Computed values

r²SCAN gives MgZn3Se4 (No. 25) a cell volume of 188.8 Å³ and a number of atoms in the cell of 8.
r2SCAN+rVV10 predicts that Ca2VInAl2S8 (No. 111) has a cell volume of 317.0 Å³, a number of formula units Z of 1 and a volume per atom of 22.64 Å³.
r²SCAN gives MnPtSb (No. 216) a unit cell volume of 239.8 Å³, a number of atoms in the cell of 12 and a volume per atom of 19.98 Å³.
r2SCAN+rVV10 gives ScHf2Ge4VSe12 (C2) a volume of the unit cell of 978.0 Å³ and a number of atoms in the cell of 40.
revPBE+D3(BJ)+U gives Li2InGaO4 (No. 164) a conventional cell volume of 98.28 Å³, a number of formula units Z of 1 and a volume per atom of 12.29 Å³.
HSE predicts that HfTiB4 (No. 47) has a volume of the conventional unit cell of 55.07 Å³, a number of formula units Z of 1 and a volume per atom of 9.178 Å³.
PET-OMat-S+D3(BJ) (machine-learned potential) gives Zr2Br5Cl3 (P1) a cell volume V (10 atoms) of 309.0 Å³.
r²SCAN predicts that MnGa7Al24N32 (No. 8) has a cell volume V (128 atoms) of 1366 Å³ and a volume per atom of 10.67 Å³.
r²SCAN predicts that AuPbAs (P3m1) has a cell volume (3 atoms) of 73.40 Å³ and a volume per atom of 24.47 Å³.
r2SCAN+rVV10 predicts that Y2BiTe4 (No. 74) has a unit-cell volume of 965.7 Å³ and a number of atoms in the cell of 28.
r2SCAN+SOC predicts that Sr2TlInBr5Cl (P1) has a unit cell volume (10 atoms) of 381.9 Å³ and a volume per atom of 38.19 Å³.
r²SCAN predicts that La2Fe12P7 (Pm) has a unit cell volume (Z = 1) of 286.7 Å³ and a volume per atom of 13.65 Å³.
PET-MAD-S 1.6 (machine-learned potential) gives KAlSe2 (I4/mcm) a unit cell volume of 418.6 Å³, a number of atoms in the cell of 16 and a volume per atom of 26.16 Å³.
r2SCAN+U gives CuMg30MnO32 (No. 123) a conventional cell volume of 599.0 Å³ and a number of atoms in the cell of 64.
r2SCAN+rVV10 gives KLuMgTe3 (No. 63) a conventional cell volume of 791.8 Å³ and a number of atoms in the cell of 24.
GGA-PBEsol gives cubic dirubidium selenide a cell volume of 503.5 Å³ and a number of formula units Z of 4.
r²SCAN gives ZrTi2N (C2/m) a conventional cell volume of 246.9 Å³ and a number of formula units Z of 4.
r²SCAN predicts that ScHfPd6 (No. 225) has a unit cell volume of 502.4 Å³, a number of formula units Z of 4 and a volume per atom of 15.70 Å³.
DFT-LDA gives Hg5S3Se2 (No. 160) a unit cell volume (hexagonal axes) of 786.2 Å³, a number of formula units Z of 3 and a volume per atom of 26.21 Å³.
PET-OMAD-S (machine-learned potential) predicts that rock-salt MgSe (Fm-3m) has a volume of the unit cell of 161.6 Å³, a number of atoms in the cell of 8 and a volume per atom of 20.20 Å³.
GGA-PBEsol gives La5Cu4Zn (P4/mmm) a volume of the conventional unit cell of 235.0 Å³ and a number of atoms in the cell of 10.
r2SCAN+rVV10 gives Y3Si4 (Cmcm) a unit-cell volume (28 atoms) of 571.5 Å³ and a volume per atom of 20.41 Å³.
MACE-MPA-0 (machine-learned potential) gives Ba3SrO4 (No. 65) a unit cell volume of 332.3 Å³, a number of formula units Z of 2 and a volume per atom of 20.77 Å³.
HSE gives ReNiB2 (No. 38) a cell volume V of 71.74 Å³, a number of formula units Z of 2 and a volume per atom of 8.968 Å³.
r²SCAN predicts that Hf3Ni3Sb4 (No. 220) has a cell volume (40 atoms) of 738.4 Å³.
r²SCAN predicts that La6SnSiC2 (No. 225) has a volume of the conventional unit cell of 1112 Å³ and a number of formula units Z of 4.
GGA-PBEsol gives ZrFeNi3Pd (No. 160) a unit cell volume (hexagonal axes) of 238.6 Å³ and a number of atoms in the cell of 18.
r²SCAN gives TiCoPtAl (No. 47) a unit cell volume (Z = 1) of 54.73 Å³.
r²SCAN gives Li2LuPd2 (No. 139) a unit-cell volume (10 atoms) of 173.5 Å³.
PET-MAD-S 1.6 (machine-learned potential) predicts that Mo2WPt12 (No. 87) has a unit-cell volume (Z = 2) of 456.9 Å³ and a volume per atom of 15.23 Å³.
r2SCAN+rVV10 gives iodargyrite (silver(I) iodide) a unit-cell volume (4 atoms) of 138.4 Å³.
MACE-MPA-0 (machine-learned potential) gives W5V3 (Cmmm) a unit cell volume (16 atoms) of 242.2 Å³.